Computed values

LuTh2Si6 (P6/mmm) / r2SCAN / unit cell volume (Z = 1): 177.5 Å³
Ca6Cu2PdAu3 (Cmmm) / r2SCAN / conventional cell volume (24 atoms): 544.3 Å³
NaLiMnS2 (Cm) / HSE06 / unit cell volume (Z = 2): 193.1 Å³
Cu3Al4 (C2/m) / PBE / conventional cell volume: 198.1 Å³ / number of formula units Z: 2
AlSiCN (Pmn21) / r2SCAN+rVV10 / unit cell volume: 82.88 Å³ / number of atoms in the cell: 8 / volume per atom: 10.36 Å³
KBiSTe (R3m) / WC / unit-cell volume (hexagonal axes, Z = 3): 373.0 Å³
Zr2TiZn (P42/mmc) / r2SCAN / unit cell volume (8 atoms): 153.4 Å³ / volume per atom: 19.17 Å³
PtSi2 (Pnnm) / MACE-MPA-0 (machine-learned potential) / cell volume (6 atoms): 98.20 Å³ / volume per atom: 16.37 Å³